monoclinic MgAl2Se2S2 [P2]; DD-RSH-CAM; calculated energy gap: 4.2 eV
Pmmn Cu3Al(100) on R-3m Tl2O(0001); r²SCAN+rVV10 (remark: this method failed a lab check: work of separation); work of separation per unit area: 0.85 J/m^2
hexagonal MgMoN2 [P6_3/mmc]; r2SCAN; Mg phonon band center: 346 cm^-1; Mo phonon band center: 299 cm^-1; N phonon band center: 589 cm^-1
Ba3ReO5Cl2 [Cmcm]; r2SCAN; chlorine 3p occupation number per atom: 5.7; VBM-referenced center of mass of the occupied Cl 3p partial DOS: -4.39 eV
karrooite (MgTi2O5) [Cmcm], Li incorporated on the Mg sublattice (Li_Mg), defect formation energy minimized over growth conditions; r²SCAN with HSE06 band edges (remark: further charges may be stable); formation energy in the 0 charge state with the Fermi level at the valence band maximum: 1.92 eV; formation energy in the -1 charge state with the Fermi level at the valence band maximum: 2.88 eV
rhombohedral NaYO2 [R-3m]; r2SCAN; hull distance: 10 meV/atom; atomisation energy per atom: 5.76 eV per atom; density: 4.34 g/cc
orthorhombic YPS [Pnma], T/K = 600; r2SCAN; median heat-carrier speed in the least thermally conductive direction: 2.3 km s⁻¹; median lifetime of heat-carrying phonons along the direction of lowest thermal conductivity: 5.8 ps
monoclinic Rb2K3NaBr6 [C2/m]; r²SCAN+rVV10 shifted to the HSE06 gap; absorption threshold for vertical transitions at α = 1 μm⁻¹: 5.51 eV; calculated absorption onset relative to the band gap: 0.03 eV; absorption threshold for vertical transitions at α = 10 μm⁻¹: 6.27 eV; α_direct at λ = 589 nm: 0.00 per μm; theoretical maximum power conversion efficiency of a 0.5 μm thick solar cell from direct absorption: 0.0 %